Computed values

The Ga–Si exchange defect in tetragonal Fe6GaSi (space group No. 123) (charge: 0) was studied in r²SCAN, where its swap energy ΔE_swap for two nearby atoms equals 0.05 eV.
The Sc–Zr exchange defect in rhombohedral ScZr4Se8 (space group No. 166) (charge: 0) was studied in r²SCAN, where its swap energy ΔE_swap for two nearby atoms equals -0.15 eV.
Within r2SCAN+U, the Cr–Er exchange defect in tetragonal ErCrO4 (space group No. 98) (charge: 0) is found to have a swap energy ΔE_swap for two nearby atoms of 4.12 eV.
Within r²SCAN, the Al–Si exchange defect in monoclinic Al4SiO8 (space group No. 12) (charge: 0) is found to have a swap energy ΔE_swap for two nearby atoms of -0.18 eV.
Within r²SCAN, Bi and Mg on each other's sites in BiMg2VO6 (space group Cmcm) (charge: 0) is found to have a swap energy ΔE_swap for two nearby atoms of 1.82 eV.
The Cd–Zn exchange defect in rhombohedral ordered Cd0.5Zn0.5Se (space group No. 160) (charge: 0) was studied in r2SCAN+rVV10, where its swap energy ΔE_swap for two nearby atoms equals -0.23 eV.
Al and Ga on each other's sites in GaAlN2 (space group I-42d) (charge: 0) was studied in r²SCAN, where its swap energy ΔE_swap for two nearby atoms equals 0.03 eV.
Within r²SCAN, Ge and Sn on each other's sites in Fe3SnGe2 (space group P6/mmm) (charge: 0) is found to have a swap energy ΔE_swap for two nearby atoms of 0.22 eV.
The Al–Si exchange defect in trigonal Sr3Al3TaSi2O14 (space group No. 150) (charge: 0) was studied in r²SCAN, where its swap energy ΔE_swap for two nearby atoms equals 0.95 eV.
The Fe–Mg exchange defect in triclinic MgFe2(PO4)2 (space group No. 1) (charge: 0) was studied in r2SCAN+U, where its swap energy ΔE_swap for two nearby atoms equals -0.13 eV.
The Si–W exchange defect in tetragonal W3Si4 (space group No. 139) (charge: 0) was studied in r²SCAN, where its swap energy ΔE_swap for two nearby atoms equals 4.44 eV.
The Co–Ni exchange defect in monoclinic NiCo2Se4 (charge: 0) was studied in r²SCAN, where its swap energy ΔE_swap for two nearby atoms equals 0.13 eV.
Ru and Sb on each other's sites in Ba4La2RuSbO12 (space group C2/m) (charge: 0) was studied in r²SCAN, where its swap energy ΔE_swap for two nearby atoms equals 0.02 eV.
The Al–Cu exchange defect in beta1-Cu3Al (charge: 0) was studied in r²SCAN, where its swap energy ΔE_swap for two nearby atoms equals 0.34 eV.
Within r²SCAN, the Fe–Ge exchange defect in monoclinic Fe6Ge5 (space group No. 12) (charge: 0) is found to have a swap energy ΔE_swap for two nearby atoms of 0.72 eV.
Within r²SCAN, Ni and Zr on each other's sites in Zr2Ni12P7 (space group P-6) (charge: 0) is found to have a swap energy ΔE_swap for two nearby atoms of 2.16 eV.